Crystal  Space group  Method  Remark  Result
tetragonal CaGaOSc₂  P4/mmm, tetragonal  DFT (r2SCAN)  -  single-crystal elastic constant C11 185 GPa; single-crystal elastic constant C12 65.4 GPa; single-crystal elastic constant C13 35.0 GPa; single-crystal elastic constant C33 178 GPa; single-crystal elastic constant C44 60.8 GPa; single-crystal elastic constant C66 77.8 GPa
NiRhSn2  Pnnm  DFT (r2SCAN)  -  calculated band-gap energy (incl. SOC) 0.00 eV
trigonal FeIrO₆Zn  P3̄1c, trigonal  r2SCAN+U  -  298 K rms displacement ⟨u_c²⟩^(1/2) of oxygen atoms 0.085 angstrom; O RMS displacement ⊥ c at 298 K 0.084 angstrom
tetragonal BaBi₂Zn  I4/mmm, tetragonal  r2SCAN with spin–orbit coupling  The undoped crystal's own electrons and holes change the coefficient by 10 μV/K or more up to 10²⁰ per cm³ at 300 K, up to 10²¹ at 600 K and up to 10²¹ at 900 K, and the second set's often at heavier doping and lower temperature too. Those values, of which some even have their sign reversed, hang on the overlap, and on giving electrons and holes the same relaxation time. r2SCAN can close a real gap. HSE06 gives these bands no gap  σ/τ (undoped, 300 K) 64 ×10¹⁸ per Ω m s; σ/τ (undoped, 600 K) 90 ×10¹⁸ per Ω m s; σ/τ (undoped, 900 K) 120 ×10¹⁸ per Ω m s